When Ga₃Fe₂Mn (space group Cmmm) is calculated with DFT (r2SCAN), the volume of the conventional unit cell is 158.7 Å³, the number of atoms in the cell is 12 and the volume per atom is 13.23 Å³.